Computed values

At the r2SCAN + SOC level, n-type carriers in ordered Mg0.75Hg0.25S (Pmn21) shows a 900 K Seebeck coefficient when doped to 1e+18 carriers per cubic centimeter of -489 uV/K, a 900 K Seebeck coefficient when doped to 1e+19 carriers per cubic centimeter of -294 uV/K and a 900 K Seebeck coefficient when doped to 1e+20 carriers per cubic centimeter of -125 uV/K.
According to r2SCAN + SOC, holes in Cu2ZnGeSe2S2 (Fmm2) (remark: The undoped crystal's own electrons and holes change the coefficient by 10 μV/K or more up to 10¹⁸ per cm³ at 600 K and up to 10¹⁹ at 900 K, and the second set's often at heavier doping and lower temperature too. Those values, of which some even have their sign reversed, hang on the gap, and on giving electrons and holes the same relaxation time. r2SCAN usually makes a gap too narrow. HSE06 gives these bands a gap of 1.13 eV) has a 900 K Seebeck coefficient when doped to 1e+18 carriers per cubic centimeter of -109 uV/K, a 900 K Seebeck coefficient when doped to 1e+19 carriers per cubic centimeter of 192 uV/K, a 900 K Seebeck coefficient when doped to 1e+20 carriers per cubic centimeter of 323 uV/K and a 900 K Seebeck coefficient when doped to 1e+21 carriers per cubic centimeter of 170 uV/K.
At the r2SCAN + SOC level, mobile holes (h⁺) in As2 Ba1 O8 Si1 (C2/m) shows a 900 K Seebeck coefficient when doped to 1e+18 carriers per cubic centimeter of 794 uV/K, a 900 K Seebeck coefficient when doped to 1e+19 carriers per cubic centimeter of 596 uV/K, a 900 K Seebeck coefficient when doped to 1e+20 carriers per cubic centimeter of 397 uV/K and a 900 K Seebeck coefficient when doped to 1e+21 carriers per cubic centimeter of 198 uV/K.
According to HSE06 + SOC, mobile holes (h⁺) in SnTe (tin telluride) (R3m) has a 900 K Seebeck coefficient when doped to 1e+19 carriers per cubic centimeter of 191 uV/K, a 900 K Seebeck coefficient when doped to 1e+20 carriers per cubic centimeter of 205 uV/K and a 900 K Seebeck coefficient when doped to 1e+21 carriers per cubic centimeter of 96 uV/K.
At the HSE06 + SOC level, mobile holes (h⁺) in MgP4 (magnesium tetraphosphide) (P21/c) shows a 900 K Seebeck coefficient when doped to 1e+18 carriers per cubic centimeter of 683 uV/K, a 900 K Seebeck coefficient when doped to 1e+19 carriers per cubic centimeter of 492 uV/K, a 900 K Seebeck coefficient when doped to 1e+20 carriers per cubic centimeter of 301 uV/K and a 900 K Seebeck coefficient when doped to 1e+21 carriers per cubic centimeter of 125 uV/K.
At the HSE06 + SOC level, n-type carriers in Cs1 Na1 O3 Ti1 (Cmcm) shows a 900 K Seebeck coefficient when doped to 1e+18 carriers per cubic centimeter of -731 uV/K, a 900 K Seebeck coefficient when doped to 1e+19 carriers per cubic centimeter of -532 uV/K, a 900 K Seebeck coefficient when doped to 1e+20 carriers per cubic centimeter of -336 uV/K and a 900 K Seebeck coefficient when doped to 1e+21 carriers per cubic centimeter of -150 uV/K.
At the r2SCAN + SOC level, mobile holes (h⁺) in Y2Se3 (yttrium(III) selenide) (C2/m) shows a 900 K Seebeck coefficient when doped to 1e+18 carriers per cubic centimeter of 642 uV/K, a 900 K Seebeck coefficient when doped to 1e+19 carriers per cubic centimeter of 444 uV/K, a 900 K Seebeck coefficient when doped to 1e+20 carriers per cubic centimeter of 254 uV/K and a 900 K Seebeck coefficient when doped to 1e+21 carriers per cubic centimeter of 102 uV/K.
According to r2SCAN + SOC, n-type carriers in C2 Na2 Pd1 (P-3m1) (remark: The undoped crystal's own electrons and holes change the coefficient by 10 μV/K or more up to 10¹⁸ per cm³ at 900 K, and the second set's often at heavier doping and lower temperature too. Those values hang on the gap, and on giving electrons and holes the same relaxation time. r2SCAN usually makes a gap too narrow. HSE06 gives these bands a gap of 1.49 eV) has a 900 K Seebeck coefficient when doped to 1e+18 carriers per cubic centimeter of -464 uV/K, a 900 K Seebeck coefficient when doped to 1e+19 carriers per cubic centimeter of -379 uV/K, a 900 K Seebeck coefficient when doped to 1e+20 carriers per cubic centimeter of -194 uV/K and a 900 K Seebeck coefficient when doped to 1e+21 carriers per cubic centimeter of -64 uV/K.
At the r2SCAN + SOC level, mobile holes (h⁺) in As4 Cd2 Ge1 Si1 (I-4) (remark: The undoped crystal's own electrons and holes change the coefficient by 10 μV/K or more up to 10¹⁸ per cm³ at 900 K, and the second set's often at heavier doping and lower temperature too. Those values hang on the gap, and on giving electrons and holes the same relaxation time. r2SCAN usually makes a gap too narrow. HSE06 gives these bands a gap of 1.01 eV) shows a 900 K Seebeck coefficient when doped to 1e+18 carriers per cubic centimeter of 346 uV/K, a 900 K Seebeck coefficient when doped to 1e+19 carriers per cubic centimeter of 431 uV/K, a 900 K Seebeck coefficient when doped to 1e+20 carriers per cubic centimeter of 256 uV/K and a 900 K Seebeck coefficient when doped to 1e+21 carriers per cubic centimeter of 118 uV/K.
According to r2SCAN + SOC, n-type carriers in Ca2V2O7 (calcium pyrovanadate) (C2/m) has a 900 K Seebeck coefficient when doped to 1e+18 carriers per cubic centimeter of -837 uV/K, a 900 K Seebeck coefficient when doped to 1e+19 carriers per cubic centimeter of -639 uV/K, a 900 K Seebeck coefficient when doped to 1e+20 carriers per cubic centimeter of -440 uV/K and a 900 K Seebeck coefficient when doped to 1e+21 carriers per cubic centimeter of -242 uV/K.
According to r2SCAN + SOC, n-type carriers in TlClO3 (thallium chlorate) (R3m) has a 900 K Seebeck coefficient when doped to 1e+18 carriers per cubic centimeter of -782 uV/K, a 900 K Seebeck coefficient when doped to 1e+19 carriers per cubic centimeter of -584 uV/K, a 900 K Seebeck coefficient when doped to 1e+20 carriers per cubic centimeter of -386 uV/K and a 900 K Seebeck coefficient when doped to 1e+21 carriers per cubic centimeter of -195 uV/K.
At the r2SCAN + SOC level, n-type carriers in Nb3 O24 Y11 (P1) (remark: The electrons are so heavy that they may hop rather than move in bands, which the calculation assumes) shows a 900 K Seebeck coefficient when doped to 1e+18 carriers per cubic centimeter of -761 uV/K, a 900 K Seebeck coefficient when doped to 1e+19 carriers per cubic centimeter of -562 uV/K, a 900 K Seebeck coefficient when doped to 1e+20 carriers per cubic centimeter of -364 uV/K and a 900 K Seebeck coefficient when doped to 1e+21 carriers per cubic centimeter of -162 uV/K.